Computed values

Calculations on tetragonal Mg2ScTaO6 in P4/mmm with DFT (r2SCAN) yield a cell volume (Z = 1) of 124.8 Å³ and a volume per atom of 12.48 Å³. Calculations on monoclinic PdTe5 in P2/m with hybrid DFT (HSE06) yield a volume of the unit cell of 174.9 Å³ and a number of atoms in the cell of 6.